Formula	Symmetry	System	Method	Remark	Result
Zn₄SeS₃	R3m	Se monovacancy	r²SCAN with HSE06 band edges	further charges may be stable	charge-state transition level (2+/0) referenced to the VBM 0.98 eV; charge-state transition level (2+/0) under the CBM 1.74 eV; charge-state transition level (0/2-) referenced to the VBM 2.39 eV; charge-state transition level (0/2-) under the CBM 0.33 eV
TlPb2InF8	P2/m	-	r2SCAN	-	electron effective mass mn* (density of states) 0.98 m_0; NC (300 K) 2.4e+19 cm^-3; CB1–CB2 separation 0.87 eV; hole eff. mass 4.6 m_0; valence-band density-of-states effective mass 7.2 m_0; effective density of states at the valence band edge at 300 K 4.8e+20 cm^-3